Calculated properties

At the DFT-r2SCAN level, Ag3Te2 (#72) shows a volume-normalised absorption cross-section of a small spherical particle in water over 400–700 nm of 8.4 μm²/μm³ and a volume-normalised absorption cross-section of a small spherical particle in water over 700–1350 nm of 15 μm²/μm³. According to DFT-r2SCAN, Ca2In3Sn4 (#12) has a volume-normalised absorption cross-section of a small spherical particle in water over 400–700 nm of 9.1 μm²/μm³ and a volume-normalised absorption cross-section of a small spherical particle in water over 700–1350 nm of 2.9 μm²/μm³. According to DFT-r2SCAN, CaAlGe (#187) has a volume-normalised absorption cross-section of a small spherical particle in water over 400–700 nm of 13 μm²/μm³ and a volume-normalised absorption cross-section of a small spherical particle in water over 700–1350 nm of 4.5 μm²/μm³. At the DFT-r2SCAN level, ScZrAsP (#123) shows a volume-normalised absorption cross-section of a small spherical particle in water over 400–700 nm of 13 μm²/μm³ and a volume-normalised absorption cross-section of a small spherical particle in water over 700–1350 nm of 12 μm²/μm³. According to r²SCAN+rVV10, CaHf4Se8 (#166) has a volume-normalised absorption cross-section of a small spherical particle in water over 400–700 nm of 11 μm²/μm³ and a volume-normalised absorption cross-section of a small spherical particle in water over 700–1350 nm of 12 μm²/μm³. At the DFT-r2SCAN level, Sc3AgC (#167) shows a volume-normalised absorption cross-section of a small spherical particle in water over 400–700 nm of 16 μm²/μm³ and a volume-normalised absorption cross-section of a small spherical particle in water over 700–1350 nm of 7.6 μm²/μm³. At the r²SCAN+rVV10 level, BiSb (#166) shows a volume-normalised absorption cross-section of a small spherical particle in water over 400–700 nm of 7.0 μm²/μm³ and a volume-normalised absorption cross-section of a small spherical particle in water over 700–1350 nm of 2.2 μm²/μm³. According to DFT-r2SCAN, Ti8CN4 (#166) has a volume-normalised absorption cross-section of a small spherical particle in water over 400–700 nm of 16 μm²/μm³ and a volume-normalised absorption cross-section of a small spherical particle in water over 700–1350 nm of 5.3 μm²/μm³.